[r2SCAN + spin-orbit coupling] rock-salt YP (Fm-3m), electrons (remark: The undoped crystal's own electrons and holes change the coefficient by 10 μV/K or more up to 10²⁰ per cm³ at 300 K, up to 10²⁰ at 600 K and up to 10²⁰ at 900 K, and the second set's often at heavier doping and lower temperature too. Those values hang on the overlap, and on giving electrons and holes the same relaxation time. r2SCAN can close a real gap. HSE06 gives these bands no gap): maximum PF/τ at 300 K = 3.2 ×10¹⁰ W/(m K² s), maximum PF/τ at 600 K = 12 ×10¹⁰ W/(m K² s), maximum PF/τ at 900 K = 23 ×10¹⁰ W/(m K² s)
[HSE06] rhombohedral potassium rhodium iridium sulfide K₄Rh₃IrS₈ (R3̄m): computed band gap = 2.1 eV
[HSE06] A15 Nb₃Al (Pm3̄n), Nb-site Cd, 1/24 substitution: DOS near E_F (about ±0.4 eV) = 0.732 states/eV per atom
[r2SCAN] monoclinic Ba₇In₂Se₆F₈(0 0 1) surface (C2/m), terminated by a half layer of BaF₂, with Ba beneath: directionally averaged tensile surface stress = 0.6 N/m
[r2SCAN+rVV10 with HSE06 band edges] Be(H2PO2)2 (P41212), Al on Be's site: number of unpaired electrons (q = +1) = 0.00, number of unpaired electrons (q = 0) = 1, number of unpaired electrons (q = -1) = 0.00
[r2SCAN+rVV10] tetragonal silver gallium selenide AgGaSe₂ (P4̄m2): E_hull = 35 meV per atom, E_coh = 3.38 eV/atom, density = 5.70 g/cm3 [experimental value: AgGaSe2 (I-42d): cohesive energy 3.651 eV per atom (mass spectrometry); AgGaSe2 (chalcopyrite, I-42d): density 5.84 g/cm³ (X-ray)]
[a dielectric-dependent hybrid + spin-orbit coupling] junction between β-Ga₁.₇₅In₀.₂₅O₃ and β-AlGaO₃ on β-Ga₂O₃(2̄01): CBO (β-AlGaO3 − β-Ga1.75In0.25O3) = 0.885 eV, computed E_g(β-Ga1.75In0.25O3) = 4.87 eV, computed E_g(β-AlGaO₃) = 6.05 eV
[r2SCAN] Ba3La2Ti2Nb2O15 (P-3m1): occupation n_5p per Ba atom = 5.9, barium 5p band centre (filled states only, valence band top at zero) = -10.24 eV, occupation n_5d per La atom = 1.1, lanthanum 5d band centre (filled states only, valence band top at zero) = -2.61 eV, occupation n_4f per La atom = 0.2, lanthanum 4f band centre (filled states only, valence band top at zero) = -1.61 eV